Computed values

Within r²SCAN, CoCr2Se4 (cobalt chromium selenide) (C2/m) is found to have a field gradient Vzz (Co) of 6.51 ×10²¹ V/m², a field gradient's asymmetry (Co) of 0.78, a quadrupole coupling size (Co) of 66.1 MHz, a highest NQR line (Co) of 13.2 MHz, a field gradient Vzz (Cr) of -0.46 ×10²¹ V/m² and a field gradient's asymmetry (Cr) of 0.15.